First-principles data

compound, theory, spacing [Å]
scandium trialuminide (111) on a ditantalum boride (101) substrate, r²SCAN+rVV10, 1.92
tungsten(110) on a Mg-terminated potassium magnesium fluoride (001) substrate, r²SCAN+rVV10, 2.42
Cd(0001) on CdF2(111) (fluorite structure), r²SCAN+rVV10, 2.57
CuPd(110) on BaWO4(101) (scheelite structure), r²SCAN+rVV10, 2.17
Cd(0001) on ZnWO4(010) (wolframite structure), r²SCAN+rVV10, 2.66
palladium(111) on an yttrium tantalate (−111) substrate, r²SCAN+rVV10, 1.99
palladium(111) on a Sr-terminated strontium hafnate (101) substrate, r²SCAN+rVV10, 2.39
gold(111) on a bixbyite-type indium oxide (110) substrate, r²SCAN+rVV10, 2.31